| crystal | space group | case | method | remark | result | experiment |
|---|---|---|---|---|---|---|
| K4IO6 | R-3c | - | r²SCAN | - | iodine electric field gradient (V_zz) -1.02 ×10²¹ V/m²; η_Q(I) 0.00; modulus of the iodine nuclear quadrupole coupling e²Qq/h 17.0 MHz; highest I NQR frequency 5.11 MHz; oxygen electric field gradient (V_zz) 12.1 ×10²¹ V/m²; η_Q(O) 0.70 | - |
| UH4I5 | I4 | - | r2SCAN+rVV10 | - | mean Bader charge on uranium atoms 1.96 e; mean Bader charge on hydrogen atoms -0.01 e; mean Bader charge on iodine atoms -0.39 e | - |
| Nd2(C2O4)3·6H2O | P-1, #2 | - | r2SCAN+rVV10 | 4f levels left out | computed energy band gap 3.6 eV | - |
| Ba1 F5 Ga1 | P212121, #19 | conduction electrons | HSE06 with spin–orbit coupling | - | Seebeck coefficient α for a doping density of 1e+18/cm³ at 900 K -561 μV K⁻¹; Seebeck coefficient α for a doping density of 1e+19/cm³ at 900 K -364 μV K⁻¹; Seebeck coefficient α for a doping density of 1e+20/cm³ at 900 K -177 μV K⁻¹ | - |
| Cu1 In2 P1 Se2 | I-4m2, #119 | - | SevenNet-0 (machine-learned potential) | - | E_form -0.4 eV/atom | - |
| Pd2 Pt1 Sn2 | Cmc21, #36 | - | r2SCAN+D3(BJ)-ATM | - | E_form -0.5 eV/atom | - |
| As4 Be1 Mg1 Sn2 | I-4, #82 | interstitial hydrogen, in the growth that favours it most | r2SCAN+rVV10 with HSE06 band edges | - | defect formation energy with E_F halfway between the VBM and CBM 1.65 eV | - |
| Ga3 Li2 O8 Sb1 | R-3m, #166 | - | r²SCAN | - | electron DOS effective mass 0.38 mₑ; N_C (300 K) 5.8e+18 cm⁻³; splitting between the lowest and second-lowest conduction bands 2.50 eV; effective hole mass 4.1 mₑ; density-of-states mass m_d* for holes 9.9 mₑ; effective DOS N_v (T = 300 K) 7.9e+20 cm⁻³ | - |
| La2 O9 Si3 | P63/m, #176 | - | r2SCAN shifted to the HSE06 gap | - | long-wavelength limit of the optical refractive index n_∞ 1.69; high-frequency dielectric constant ε_∞ 2.84; optical constant n at 589 nm 1.70; double refraction at long wavelengths 0.001; optical anisotropy Δn (589 nm) 0.001; Abbe's number 60 | - |
| silicon(100) (Fd-3m) grown on OsAs2(101) (Pnnm) | - | - | r2SCAN+rVV10 with HSE06 band edges | - | valence-band edge of Si above that of OsAs2 -0.00906 eV; conduction-band edge of Si above that of OsAs2 -0.147 eV | - |
| N2 Pb1 S2 | P212121, #19 | - | r2SCAN+rVV10 | - | ΔE_hull 502 meV per atom; atomization energy per atom 3.55 eV/atom; density 5.07 g/cm³; ΔE_f with SOC 0.262 eV/atom | N2 Pb1 S2 (phase not stated): density 4.2 g/cm³ |
| Cu4 F8 K1 | C2/m, #12 | - | r2SCAN+U | - | E_form -1.9 eV/atom | - |